r2SCAN+rVV10 predicts that anti-Th3P4-type La4Sb3 has an average phonon frequency of the La atoms of 90 cm^-1 and an average phonon frequency of the Sb atoms of 106 cm^-1.
DFT (r2SCAN) gives tetragonal InPO4 [#141] an average phonon frequency of the In atoms of 166 cm^-1, an average phonon frequency of the P atoms of 638 cm^-1 and an average phonon frequency of the O atoms of 510 cm^-1.
DFT (r2SCAN) gives La2MgPtO6 [R-3] an average phonon frequency of the La atoms of 124 cm^-1, an average phonon frequency of the Mg atoms of 354 cm^-1, an average phonon frequency of the Pt atoms of 202 cm^-1 and an average phonon frequency of the O atoms of 407 cm^-1.
DFT (r2SCAN) predicts that LaHfSbO6 [P312] has an average phonon frequency of the La atoms of 117 cm^-1, an average phonon frequency of the Hf atoms of 156 cm^-1, an average phonon frequency of the Sb atoms of 240 cm^-1 and an average phonon frequency of the O atoms of 435 cm^-1.